With HSE06, we obtain for YbLiRb₂Cl₆ (Fm-3m, no. 225) a calculated electronic band gap of 3.54 eV. With PBEsol, we obtain for CdBeGe₂As₄ (I-4, no. 82) a formation energy per atom of -0.08 eV/atom. With r²SCAN+rVV10, we obtain for a film of orthorhombic SrZrO₃(010) on cubic RuAl(100) (remark: it rests on a soft mode; this method missed its lab check) an out-of-plane static εr of the film of 34.4. Calculations on N on O's site in BiScO3 (R3c) with r²SCAN with HSE06 band edges (remark: further charges may be stable) yield a zero-phonon energy for electron capture at a centre of charge 0 of 2.94 eV, a Franck–Condon relaxation energy on electron trapping by the 0 charge state of 0.90 eV, a mean phonon energy of the q → q − 1 electron-capture transition with q = 0 of 48 meV, a Huang–Rhys factor S (lower bound, electron capture, q = 0) of 18.8, a configuration-coordinate crossing-point barrier for electron capture by the 0 charge state of 1.16 eV and a peak emission energy Eem for electron capture at charge 0 (if radiative) of 2.04 eV.